compound & symmetry & functional & result \\
\hline
CrF$_6$GaRb$_2$ & #225 & r2SCAN+U & ΔE$_f$ -2.81 eV atom⁻¹ \\
IrMnTaZn & #119 & r2SCAN & principal component of the electric field gradient at the tantalum site -2.85 ×10²¹ V/m²; magnitude of the Ta quadrupole coupling constant 219 MHz; highest Ta NQR frequency 46.0 MHz; Mn quadrupolar asymmetry parameter η$_Q$ 0.00 \\
CsCu$_3$Er$_2$Se$_5$ & #63 & r2SCAN, on the structure from HSEsol & high-frequency dielectric constant calculated with r2SCAN 7.89 \\
AlPaBr8 & Pm & r2SCAN & net magnetization 0.00 μB/atom \\
AgCs$_{2}$AsI$_{6}$ & Fm$\bar{3}$m, cubic & r2SCAN+rVV10 & distance to the convex hull 18 meV per atom; cohesive energy 2.53 eV atom⁻¹; volumetric mass density 5.10 g/cm³; formation energy with SOC -0.868 eV atom⁻¹ \\
Ag$_4$Ge$_3$SnSr$_2$ & #115 & r2SCAN & 450 nm reflectance 33 %; 550 nm reflectance 45 %; 633 nm reflectance 62 %; 650 nm reflectance 65 % \\
F-43m InSb(100) on P213 OsSi(100), fit 2 & - & r2SCAN+rVV10 with HSE06 band edges & valence band step from OsSi to InSb -0.310 eV; conduction band step from OsSi to InSb -1.02 eV \\
B$_2$HfIr$_5$Sc$_2$ & #127 & r2SCAN & DOS at the Fermi level 0.20 per eV per atom \\